Calculated properties

Within MS0, In4AlP3As2 (space group Imm2) (on the lattice of Ga4AlP3As2) is found to have a theoretical band gap of 1.16 eV.
Ag7Ni2 (space group I4/mmm, No. 139) was studied in r2SCAN, where its theoretical band gap equals 0.00 eV.
Within PBE0, LiNCO (space group Cmcm) is found to have a theoretical band gap of 6.59 eV.
Within optB88-vdW, Br2Ca3ClP (space group P4/mmm, No. 123) is found to have a theoretical band gap of 1.66 eV.
Within HSE06, SrNi3Si2 (space group P63/mmc) is found to have a theoretical band gap of 0.00 eV.
Within r2SCAN, CeN6Sm5 (space group C2/m, No. 12) (remark: 4f levels left out) is found to have a theoretical band gap of 0.00 eV.
AgGaMgPd (space group F-43m, No. 216) was studied in r2SCAN, where its theoretical band gap equals 0.00 eV.
AsNa7S2 (space group I4/mmm, No. 139) was studied in HSE06+D3, where its theoretical band gap equals 1.31 eV.
C4NbW2Zr (space group C2/m, No. 12) ((001)-plane biaxial strain: +1.6%) was studied in PBEsol, where its theoretical band gap equals 0.00 eV.
Within r2SCAN, Ga3MnNi2Ti3 (space group P-62m, No. 189) is found to have a theoretical band gap of 0.00 eV.
Within PBEsol, AgAuBa4O6 (space group Cmcm, No. 63) (at 15 GPa) is found to have a theoretical band gap of 1.61 eV.
Within r2SCAN, Cs2Cu3Se4 (space group C2/m, No. 12) is found to have a theoretical band gap of 0.00 eV.
Within r2SCAN, Ag7Zn3 (space group C2/m, No. 12) is found to have a theoretical band gap of 0.00 eV.
Within HSE06, a random alloy of MgxZn1−xSe (x = 0.756) (space group F-43m, No. 216) is found to have a theoretical band gap of 3.30 eV.
Within r2SCAN, BaCoGa4 (space group Pmma, No. 51) is found to have a theoretical band gap of 0.00 eV.
Cl6Hg2Tl2Zr (space group C2/m, No. 12) was studied in r2SCAN+rVV10, where its theoretical band gap equals 1.94 eV.
Within HSE06, C10H12AgAsF6N4 (space group C2/c, No. 15) is found to have a theoretical band gap of 4.01 eV.
Au4Ge (space group I4/m, No. 87) was studied in HISS+SOC, where its theoretical band gap equals 0.00 eV.
Within PBEsol+DMFT, BaMoAsO6 (space group P312) is found to have a theoretical band gap of 0.00 eV.
Within HSE06, Ag4Mo5O17 (space group P-1, No. 2) is found to have a theoretical band gap of 2.77 eV.
Ag3Ba2LiY2 (space group I4mm, No. 107) was studied in HISS, where its theoretical band gap equals 0.00 eV.
Within HSE06, the (110) GeMo3Si5 surface (space group Imm2, No. 44) (12.2 Å thick layer) is found to have a theoretical band gap of 0.00 eV.
Experimentally, BaTa2O6 (orthorhombic) has a band gap of 4.1 eV. barium metatantalate (BaTa2O6) (space group P6_3/mcm, No. 193) was studied in r2SCAN, where its theoretical band gap equals 4.80 eV.
Within vdW-DF-C09, BGaP2 (space group R3m, No. 160) is found to have a theoretical band gap of 0.35 eV.